DFT results

* Sr2CaPt4Ga3 (space group C222), Co(Pt) (site 3 of 3), site fraction 1/12: DFT-PBEsol DOS within ~0.4 eV of E_F 0.494 states/eV per atom
* CaPtPdGa2 (space group P4/nmm): r2SCAN+D3(BJ) DOS within ~0.4 eV of E_F 0.441 states/eV per atom
* Nb2Pt9Au (space group P4/mmm), neutral Au(Nb), supercell size: 24 atoms: DFT-PBEsol DOS within ~0.4 eV of E_F 0.787 states/eV per atom
* CaRhP (space group P2_13): vdW-DF3-opt1 DOS within ~0.4 eV of E_F 0.312 states/eV per atom
* Ta3NiO8 (space group Cm): MS0 DOS within ~0.4 eV of E_F 0.144 states/eV per atom, spin polarization P close to the Fermi level -7.84 %, largest single-site spin moment (m_max) 1.715 Bohr magnetons
* B6P3BiSb2 (space group P3m1): DFT-PBEsol DOS within ~0.4 eV of E_F 0.066 states/eV per atom, arithmetic mean of the Voigt and Reuss shear moduli 94.42 GPa, aggregate Young's modulus Y (VRH) 225.5 GPa, C11 250.4 GPa, C12 65.03 GPa, C13 42.53 GPa
* Zr8C3N4 (space group C2/m), neutral C(N) (site 2 of 3), supercell size: 30 atoms: DFT-PBEsol DOS within ~0.4 eV of E_F 0.258 states/eV per atom
* MoN (space group P6_3/mmc), Ag(Mo) (site 2 of 2), site fraction 1/16: DFT (LDA) DOS within ~0.4 eV of E_F 0.428 states/eV per atom